With r2SCAN+SOC, we obtain for holes in the valence band of orthorhombic MgSeO3 in No. 62 a Seebeck coefficient S at T = 300 K and doping concentration 1e+18 cm⁻³ of 670 uV/K, a Seebeck coefficient S at T = 300 K and doping concentration 1e+19 cm⁻³ of 472 uV/K, a Seebeck coefficient S at T = 300 K and doping concentration 1e+20 cm⁻³ of 278 uV/K and a Seebeck coefficient S at T = 300 K and doping concentration 1e+21 cm⁻³ of 107 uV/K.
Calculations on hexagonal RhNiCo6 in No. 187 with r²SCAN yield an unscreened Drude ħω_p of 5.52 eV, an unscreened plasma energy (minimum over polarisation directions) of 5.39 eV, a plasmonic quality factor −ε_1/ε_2 at 633 nm of 0.26, a solar absorptance α_s (opaque) of 31 %, a fraction of daylight transmitted by a 10-nm-thick film of 11 % and a spectral width of the indefinite-permittivity range of 0.00 eV.
With HSE, we obtain for the point defect Sr(Cs) in triclinic Hg3Cs2I8 in No. 1 (sublattice concentration 1/4) (remark: doubtful: it includes the strain energy of another functional's geometry) a substitution energy E_sub of -0.09 eV.
With r2SCAN+rVV10, we obtain for orthorhombic LaBa3S4 in No. 65 a volume-specific absorption cross-section σ_abs/V of a small sphere in H₂O (400–700 nm) of 1.6 μm²/μm³ and a volume-specific absorption cross-section σ_abs/V of a small sphere in H₂O (700–1350 nm) of 23 μm²/μm³.
Calculations on Im-3m Ra(110) on Fm-3m LaP(100) with r2SCAN+rVV10 yield a shortest nearest-neighbour distance across the interface of 3.26 Å and a potential step due to the interface dipole of -1.02 eV.
With r²SCAN, we obtain for an orthorhombic Pt5Co3(221) slab in No. 65 (outermost layer Pt5Co3, subsurface Pt5Co3) a magnetization integrated within the sphere around each topmost Pt atom of 0.30 Bohr magnetons and a magnetization integrated within the sphere around each topmost Co atom of 2.25 Bohr magnetons.
With r²SCAN, we obtain for monoclinic ZnNi4Fe in No. 12 a ρλ product along the least favorable axis of 10.4 ×10⁻¹⁶ Ω m² and a spin polarization of the current of 61 %.
Calculations on orthorhombic FeUSi in No. 62 with r²SCAN yield an enthalpy of formation of -0.36 eV per atom.